Simulation summary

C$_2$H$_6$Br$_5$SeTa (Cmc2$_1$, orthorhombic), -0.8% biaxial strain in the (100) plane
functional: mBEEF
computed smallest valence-to-conduction band gap at the same k-point: 2.258 eV

indium gallium aluminum arsenide In$_2$Ga$_3$AlAs$_6$ (P$\bar{4}$m2, tetragonal)
functional: DD-RSH-CAM
computed smallest valence-to-conduction band gap at the same k-point: 1.046 eV

Ga2AlIn2As5 (R3m)
functional: HISS
computed smallest valence-to-conduction band gap at the same k-point: 1.272 eV
directionally averaged hole effective mass (harmonic mean): 0.187 mₑ

Sc$_2$OSeF$_2$ (R$\bar{3}$m, rhombohedral)
functional: r2SCAN
computed smallest valence-to-conduction band gap at the same k-point: 2.249 eV

Cd2Al2O5 (R3m)
functional: HSE06
computed smallest valence-to-conduction band gap at the same k-point: 1.979 eV

ordered Ga$_{0.875}$Al$_{0.125}$Te$_{0.125}$Se$_{0.875}$ (P3m1, trigonal), at 2 GPa
functional: GW (G0W0@r2SCAN)
computed smallest valence-to-conduction band gap at the same k-point: 1.978 eV

rubidium zinc scandium bromide RbZnScBr$_6$ (P312, trigonal)
functional: HSE06
computed smallest valence-to-conduction band gap at the same k-point: 4.241 eV
isotropic shear modulus μ (Hill approximation): 6.08 GPa
Young's modulus (Voigt–Reuss–Hill average): 16.02 GPa
elastic stiffness constant C$_{11}$: 32.61 GPa
elastic stiffness constant C$_{12}$: 14.81 GPa
elastic stiffness constant C$_{13}$: 9.17 GPa

ScAl$_3$Si$_2$O$_{10}$ (Pnn2, orthorhombic)
functional: HSE06
computed smallest valence-to-conduction band gap at the same k-point: 6.784 eV

C$_5$FeO$_5$ (C2/c, monoclinic), -2% biaxial strain in the (001) plane
functional: GW (G0W0@r2SCAN)
computed smallest valence-to-conduction band gap at the same k-point: 6.347 eV

magnesium cadmium zinc oxide MgCdZnO$_3$ (P3m1, trigonal), -1.5% biaxial strain in the (0001) plane, other dimensions held
functional: HSE06
computed smallest valence-to-conduction band gap at the same k-point: 1.874 eV

ordered Mg$_{0.5}$Zn$_{0.5}$S$_{0.25}$Se$_{0.5}$Te$_{0.25}$ (Amm2, orthorhombic)
functional: HSE06
computed smallest valence-to-conduction band gap at the same k-point: 1.937 eV
median of the optical transition energies: 6.681 eV

Ag3SO4F (P-43m)
functional: DD-RSH-CAM
computed smallest valence-to-conduction band gap at the same k-point: 6.057 eV

SrSc$_2$S$_3$O (Cmc2$_1$, orthorhombic), +2.25% biaxial strain in the (001) plane, other dimensions held
functional: vdW-DF2
computed smallest valence-to-conduction band gap at the same k-point: 1.431 eV

magnesium copper indium sulfide MgCu$_2$In$_2$S$_5$ (Cm, monoclinic), +4.5% biaxial strain in the (010) plane, other dimensions held
functional: r2SCAN
remark: doubtful: the gap is so narrow that the bands may be crossed or inverted
computed smallest valence-to-conduction band gap at the same k-point: 0.078 eV

α-SnSe (Pnma, orthorhombic), +6.75% shear strain between [010] and [100]
functional: HSE06
computed smallest valence-to-conduction band gap at the same k-point: 1.336 eV
measured: unstrained SnSe (orthorhombic, Pnma): smallest direct gap 1.2 eV (300 K)

ordered Zn$_{0.5}$Hg$_{0.5}$S$_{0.25}$Se$_{0.75}$ (P3m1, trigonal)
functional: LDA
remark: doubtful: the gap is so narrow that the bands may be crossed or inverted
computed smallest valence-to-conduction band gap at the same k-point: 0.096 eV